Calculations on TaMoN (space group P4/nmm, #129) with r²SCAN yield a c-axis resistivity scaling figure of merit (ρ_0λ) of 83.68 10⁻¹⁶ Ω m².
Calculations on SrZnSi3 (space group I4mm, #107) with r²SCAN yield a c-axis resistivity scaling figure of merit (ρ_0λ) of 65.65 10⁻¹⁶ Ω m².
Calculations on Mg2LaZn3 (space group P6/mmm, #191) with r²SCAN yield a c-axis resistivity scaling figure of merit (ρ_0λ) of 13.01 10⁻¹⁶ Ω m².